Calculated properties

[PET-OMAD-S+D3(BJ) (machine-learned potential)] Sr2TeH2 (I4/mmm): unit cell volume = 205.0 Å³, number of formula units Z = 2
[r²SCAN] potassium chloride: unit cell volume (Z = 4) = 247.0 Å³
[MACE-MPA-0 (machine-learned potential)] STO (R3c): unit cell volume (hexagonal axes, Z = 6) = 371.0 Å³
[PBE0] SbCN3 (R-3c): unit cell volume (hexagonal axes, 30 atoms) = 285.3 Å³
[PET-MAD-S 1.6+D3(BJ) (machine-learned potential)] Fr4NaAg3S4 (C2/m): unit cell volume = 835.9 Å³, number of formula units Z = 2
[r²SCAN] Th2Zn17-type samarium iron nitride: unit cell volume (hexagonal axes) = 834.2 Å³, number of atoms in the cell = 66, volume per atom = 12.64 Å³
[PET-OMat-S (machine-learned potential)] Pt2PdNiSi4 (Pm): unit cell volume (8 atoms) = 115.8 Å³, volume per atom = 14.48 Å³
[LDA] SnPbHf2O6 (Amm2): unit cell volume (Z = 2) = 274.0 Å³
[HSE06] CaRuZn2 (P4/mmm): unit cell volume = 69.87 Å³, number of atoms in the cell = 4
[PBEsol] Rb2Li2PbO4 (C2/m): unit cell volume = 257.4 Å³, number of atoms in the cell = 18, volume per atom = 14.30 Å³
[r²SCAN] BaLaRu2Ge2 (P4mm): unit cell volume (Z = 1) = 149.2 Å³
[r²SCAN] LuAgP2 (P4/nmm): unit cell volume (8 atoms) = 143.8 Å³
[HSE06] MgCd3SeTe3 (R3m): unit cell volume (hexagonal axes) = 794.6 Å³, number of formula units Z = 3
[PET-OMat-S+D3(BJ) (machine-learned potential)] trigonal tellurium (P3_221): unit cell volume (3 atoms) = 98.26 Å³
[HSE06] K4IClBr2 (I-4): unit cell volume = 825.6 Å³, number of formula units Z = 2, volume per atom = 51.60 Å³
[r²SCAN] Ca3YCo8P8 (P4/mmm): unit cell volume (20 atoms) = 278.8 Å³
[r²SCAN+rVV10] RbLiCdTe2 (I-4m2): unit cell volume = 317.3 Å³, number of atoms in the cell = 10, volume per atom = 31.73 Å³
[HSE06] Li2Ti6O13 (C2/m): unit cell volume = 515.3 Å³, number of formula units Z = 2
[PET-OMat-S (machine-learned potential)] CuHgCo2S4 (P2/m): unit cell volume = 139.2 Å³, number of formula units Z = 1
[PBE] W3NbO8 (P2/m): unit cell volume = 137.2 Å³, number of formula units Z = 1
[HSE06] Sr2TlTaO6 (Fm-3m): unit cell volume = 570.6 Å³, number of atoms in the cell = 40
[MACE-MPA-0 (machine-learned potential)] BaMgGe (P4/nmm): unit cell volume = 175.4 Å³, number of atoms in the cell = 6
[r²SCAN+D4] BeZn3TeS3 (R3m): unit cell volume (hexagonal axes) = 480.0 Å³, number of atoms in the cell = 24
[r²SCAN+D3(BJ)] Si3GeS4Se4 (P1): unit cell volume = 304.0 Å³, number of atoms in the cell = 12, volume per atom = 25.33 Å³